Computed values

| formula | theory | remark | result |
|---|---|---|---|
| TiAl(101)/ZrO2(101) (tetragonal zirconia structure) | r2SCAN+rVV10 with HSE06 band edges | - | electron barrier height 1.33 eV |
| Ni(111) on YOF(0001) (rhombohedral oxyfluoride structure) | r2SCAN+rVV10 with HSE06 band edges | - | electron barrier height 3.08 eV |
| 6H-SiC(000-1)–LaSe interface | r2SCAN with HSE06 band edges | this method failed its lab check | electron barrier height 2.70 eV; hole barrier height 0.21 eV |
| SiC2N4(110) with a FeCo(110) overlayer | r2SCAN+rVV10 with HSE06 band edges | this method failed a lab check: a barrier's change between two metals on one substrate | electron barrier height 3.08 eV; hole barrier height 2.48 eV |